Calculated properties

1. antifluorite Na2S (space group No. 225), pressure: 8 GPa: PBEsol lowest optical phonon at the zone centre (negative if imaginary) 243.3 cm⁻¹, mean lattice thermal conductivity at 300 K 15.53 W/(m K), mean lattice thermal conductivity at 300 K with a single isotope of each element 15.59 W/(m K)
2. NiSn2 (space group P-3m1): r²SCAN lowest optical phonon at the zone centre (negative if imaginary) 82.81 cm⁻¹
3. TiTaN (space group No. 156): PET-OMat-S (machine-learned potential) lowest optical phonon at the zone centre (negative if imaginary) 145.0 cm⁻¹
4. InGa3Sb4 (space group No. 6): PET-MAD-S 1.6 (machine-learned potential) lowest optical phonon at the zone centre (negative if imaginary) 40.13 cm⁻¹
5. α-LiAlO2 (space group R-3m), -3% uniaxial strain along [0001]: rigid-ion Morse (force field) lowest optical phonon at the zone centre (negative if imaginary) 331.6 cm⁻¹
6. MgCdSe2 (space group No. 160): PBE lowest optical phonon at the zone centre (negative if imaginary) 44.11 cm⁻¹
7. MgHgS2 (space group No. 115): PBE+D3 lowest optical phonon at the zone centre (negative if imaginary) 55.71 cm⁻¹
8. antifluorite Be2C: PBEsol lowest optical phonon at the zone centre (negative if imaginary) 658.4 cm⁻¹, mean lattice thermal conductivity at 300 K 112.1 W/(m K), mean lattice thermal conductivity at 300 K with a single isotope of each element 113.6 W/(m K) [experimental value: thermal conductivity 21 W/(m K) (cubic, 293 K)]